Calculated properties

C15b Laves phase CaMgNi4 / PBE / cell volume per atom 14.4 A^3/atom
Sb4Se3Te3 (space group Pm), sheet, 1 layer / PET-OMAD-S+D3(BJ) (machine-learned potential) / cleavage energy 0.85 J m-2